## Ni7Ge3 (space group C2/m, #12)
r2SCAN with the coupling to phonons results
Sommerfeld coefficient γ in r2SCAN: 14.00 mJ/(mol K²)

## PdAu3Sb4 (space group P-3m1)
r2SCAN with the coupling to phonons results
Sommerfeld coefficient γ in r2SCAN: 10.51 mJ/(mol K²)

## Cu5HgSn2Te4Se4 (space group P-42m, #111)
r2SCAN with the coupling to phonons results
Sommerfeld coefficient γ in r2SCAN: 12.27 mJ/(mol K²)

## NdB (space group Cmcm, #63)
r2SCAN with the coupling to phonons results
Sommerfeld coefficient γ in r2SCAN: 5.24 mJ/(mol K²)